| formula | space group | system | theory | cutoff frequency for 50% of the phonon heat transport [cm⁻¹] | cutoff frequency for 90% of the phonon heat transport [cm⁻¹] |
|---|---|---|---|---|---|
| Sr3Mo2N6 | Imm2 | at 600 K | r2SCAN | 62 | 407 |